{"compound": "Zn₂SSe", "space_group": "I4̄2d, tetragonal", "method": "r²SCAN", "unit cell volume [Å³]": 337.1, "number of formula units Z": 4, "volume per atom [Å³]": 21.07}
{"compound": "γ-SnF₂", "space_group": "P4₁2₁2, tetragonal", "method": "GGA-PBEsol", "unit cell volume [Å³]": 210.3, "number of formula units Z": 4}
{"compound": "Cs3UCl8", "space_group": "P63mc", "method": "r2SCAN+U", "unit cell volume [Å³]": 829.4, "number of atoms in the cell": 24, "volume per atom [Å³]": 34.56}
{"compound": "In2NAs", "space_group": "P-4m2", "method": "GGA-PBEsol", "unit cell volume (Z = 1) [Å³]": 84.59}
{"compound": "MoO3", "space_group": "P6/mmm", "method": "r2SCAN+rVV10", "unit cell volume [Å³]": 42.10, "number of atoms in the cell": 4}
{"compound": "BiYBa", "space_group": "I4/mmm, tetragonal", "method": "GGA-PBEsol", "unit cell volume [Å³]": 433.5, "number of formula units Z": 4}
{"compound": "InAs", "space_group": "Cmcm, orthorhombic", "method": "GGA-PBEsol", "unit cell volume [Å³]": 557.2, "number of atoms in the cell": 24}
{"compound": "CoTa₇", "space_group": "Im3̄m, cubic", "method": "optB86b-vdW", "unit cell volume [Å³]": 271.4, "number of formula units Z": 2}
{"compound": "D019 InSc₃", "method": "vdW-DF-cx", "unit cell volume (Z = 2) [Å³]": 179.1}
{"compound": "Al₂Ca₃Si₃O₁₂ garnet", "method": "LAK", "unit cell volume (160 atoms) [Å³]": 1677}
{"compound": "Fe₁₇Er₂C₂", "space_group": "C2/m, monoclinic", "method": "GGA-PBE", "unit cell volume [Å³]": 523.3, "number of atoms in the cell": 42}
{"compound": "AlPtGe", "space_group": "F4̄3m, cubic", "method": "PET-MAD-S 1.6 (machine-learned potential)", "unit cell volume (Z = 4) [Å³]": 207.7, "volume per atom [Å³]": 17.31}
{"compound": "BiPdZr", "space_group": "Pmma, orthorhombic", "method": "rev-vdW-DF2", "unit cell volume [Å³]": 143.9, "number of formula units Z": 2}
{"compound": "Ta₂Se₉", "space_group": "P1̄, triclinic", "method": "r2SCAN+rVV10", "unit cell volume [Å³]": 568.3, "number of atoms in the cell": 22}
{"compound": "Ta₂LiKO₆", "space_group": "R3, rhombohedral", "method": "GGA-PBEsol", "unit cell volume (hexagonal axes) [Å³]": 369.5, "number of formula units Z": 3}
{"compound": "Au₅Pt₃", "space_group": "Cmmm, orthorhombic", "method": "PET-MAD-S 1.6 (machine-learned potential)", "remark": "doubtful: it relaxed to a cell whose proportions differ from the given one's by over 8%", "unit cell volume [Å³]": 268.5, "number of atoms in the cell": 16, "volume per atom [Å³]": 16.78}
{"compound": "Sn₄CuAu₃", "space_group": "P2/m, monoclinic", "method": "GGA-PBEsol", "unit cell volume (Z = 1) [Å³]": 172.3}
{"compound": "FeAl2Br8", "space_group": "C2/m", "method": "r2SCAN+U+rVV10", "unit cell volume [Å³]": 662.9, "number of atoms in the cell": 22}
{"compound": "SrCaI2Br2", "space_group": "C2/m", "method": "r2SCAN+rVV10", "unit cell volume (12 atoms) [Å³]": 470.3, "volume per atom [Å³]": 39.19}
{"compound": "CuRhScSi₂", "space_group": "I4̄m2, tetragonal", "method": "r²SCAN", "unit cell volume (Z = 2) [Å³]": 149.5}
{"compound": "ZrSrO₃", "space_group": "R3̄, rhombohedral", "method": "r²SCAN", "unit cell volume (hexagonal axes, 30 atoms) [Å³]": 451.2, "volume per atom [Å³]": 15.04}
{"compound": "Zr₂K₂O₅", "space_group": "C2/m, monoclinic", "method": "TPSS", "unit cell volume (18 atoms) [Å³]": 341.0, "volume per atom [Å³]": 18.95}
{"compound": "ThRu2Ga2", "space_group": "I4/mmm", "method": "MS2", "unit cell volume (Z = 2) [Å³]": 177.3}
{"compound": "Be₂KF₅", "space_group": "P321, trigonal", "method": "r2SCAN+rVV10", "unit cell volume (8 atoms) [Å³]": 99.68}
{"compound": "ZnPtSi", "space_group": "F4̄3m, cubic", "method": "r²SCAN", "unit cell volume (12 atoms) [Å³]": 196.1}
{"compound": "NbBiPb₂O₆", "space_group": "C2/m, monoclinic", "method": "r²SCAN", "unit cell volume (Z = 2) [Å³]": 300.8}
{"compound": "hcp Co", "space_group": "P6₃/mmc, hexagonal", "method": "optB88-vdW", "unit cell volume [Å³]": 21.54, "number of atoms in the cell": 2}
{"compound": "orthorhombic PdS2", "space_group": "Pbca", "method": "GGA-PBEsol", "unit cell volume (Z = 4) [Å³]": 226.4}
{"compound": "LiB₃O₅", "space_group": "Pna2₁, orthorhombic", "method": "r²SCAN", "unit cell volume [Å³]": 265.0, "number of atoms in the cell": 36}
{"compound": "BiSeI", "space_group": "Pnma", "method": "r2SCAN+D4", "unit cell volume (Z = 4) [Å³]": 404.0}
{"compound": "PdK₂Cl₄", "space_group": "P4/mmm, tetragonal", "method": "PET-OMAD-S (machine-learned potential)", "unit cell volume (Z = 1) [Å³]": 199.7, "volume per atom [Å³]": 28.53}
{"compound": "Ni₈W", "space_group": "I4/mmm, tetragonal", "method": "MACE-MPA-0 (machine-learned potential)", "unit cell volume (Z = 2) [Å³]": 204.8}